RbBiSnS3 in P2_1/m
functional: r²SCAN+rVV10
monolayer electron affinity χ: 3.36 eV
monolayer thickness between outermost atomic centers: 10.12 Å
bulk interlayer spacing: 11.15 Å
shortest interlayer contact: 3.44 Å

HgB2C8N8 in P-3m1
functional: r²SCAN+rVV10
monolayer electron affinity χ: 4.66 eV
monolayer thickness between outermost atomic centers: 10.01 Å
layer strain upon isolation from the bulk: 0.8 %
bulk interlayer spacing: 5.87 Å
shortest interlayer contact: 3.01 Å

Li2ThBr6 in P-31m
functional: r²SCAN+rVV10
monolayer electron affinity χ: 3.31 eV
monolayer thickness between outermost atomic centers: 3.12 Å
layer strain upon isolation from the bulk: 0.2 %
bulk interlayer spacing: 6.33 Å
shortest interlayer contact: 3.87 Å

TaSe2 in Pm
functional: r²SCAN+rVV10
monolayer electron affinity χ: 5.38 eV
monolayer thickness between outermost atomic centers: 3.35 Å
layer strain upon isolation from the bulk: 0.0 %
bulk interlayer spacing: 6.49 Å
shortest interlayer contact: 3.73 Å

WP4O13 in P-1
functional: r²SCAN+rVV10
monolayer electron affinity χ: 7.24 eV
monolayer thickness between outermost atomic centers: 6.52 Å
bulk interlayer spacing: 5.77 Å
shortest interlayer contact: 2.80 Å